Calculated properties

Crystal & Symmetry & System & Functional & Remark & Result \\
\hline
TlAlGeS3 & P21/m & Ce on Ge's site & r²SCAN with HSE06 band edges & further charges may be stable & zero-phonon energy for electron capture at a centre of charge +1 0.73 eV; classical electron capture barrier for charge state +1 0.00 eV \\
Na$_{3}$SbO & Cmc2$_{1}$ & - & r²SCAN+rVV10 & - & calculated bandgap energy 1.28 eV \\
cubic antiperovskite Na$_{3}$OCl & - & - & AFQMC on cohesion (with the RPA's size correction) & - & AFQMC cohesive energy 3.174 eV atom⁻¹; correlation fraction of the cohesive energy (E$_{coh}$^corr/E$_{coh}$) 36 % \\
V$_{5}$Cr$_{4}$Ga & P4/mmm & - & DFT-r2SCAN & - & relative change in magnetic moment per unit volumetric strain, (dM/M)/(dV/V) 4.56; incompressibility K 123 GPa \\
TiCu$_{2}$Zn$_{3}$ & P4/mmm & - & DFT-r2SCAN & - & 3d orbital population per Ti atom (occupied states) 3.2; mean energy of the filled titanium 3d states measured from the Fermi level -1.57 eV; 3d orbital population per Cu atom (occupied states) 9.8; mean energy of the filled copper 3d states measured from the Fermi level -3.36 eV; 3d orbital population per Zn atom (occupied states) 10; mean energy of the filled zinc 3d states measured from the Fermi level -7.57 eV \\
Sr$_{3}$LaTa$_{3}$O$_{12}$ & R3m & - & DFT-r2SCAN & - & ΔE(VB1–VB2) 0.00 eV \\
Ba$_{4}$Bi$_{2}$O(1 1 0) & I4mm & outermost layer a half-occupied layer of Ba, subsurface Ba$_{2}$Bi$_{2}$O, from the bulk band edges & DFT-HSE06 & - & E$_{vac}$ − E$_{VBM}$ 2.35 eV \\
Co$_{3}$Al$_{2}$Si & P4/mmm & - & DFT-r2SCAN & - & ΔH$_{f}$ -0.52 eV atom⁻¹ \\